DFT results

Q: What does r²SCAN give for tetragonal scandium cobalt nickel silicide (Sc₂CoNi₃Si₄) (space group P4̄m2)?
A: The field gradient Vzz (Sc) is 1.57 ×10²¹ V/m², the field gradient's asymmetry (Sc) is 0.16, the quadrupole coupling size (Sc) is 8.37 MHz, the highest NQR line (Sc) is 1.79 MHz, the field gradient Vzz (Co) is -1.06 ×10²¹ V/m² and the field gradient's asymmetry (Co) is 0.00.

Q: What does r²SCAN give for wolframite-type O₄ScTa?
A: The field gradient Vzz (Sc) is 1.94 ×10²¹ V/m², the field gradient's asymmetry (Sc) is 0.66, the quadrupole coupling size (Sc) is 10.3 MHz, the highest NQR line (Sc) is 2.11 MHz, the field gradient Vzz (Ta) is 13.7 ×10²¹ V/m² and the field gradient's asymmetry (Ta) is 0.52.

Q: What does HSE give for wolframite-type MgWO4 (space group P2/c) (-0.5% biaxial strain in the (001) plane)?
A: The longest distance from W to its first shell of neighbours is 2.120 Å and the strain normal to the (001) plane is 0.341 %.

Task: estimate the r²SCAN result for orthorhombic scandium copper oxide (Sc₃CuO) (space group Cmcm).
Answer: bulk modulus 107 GPa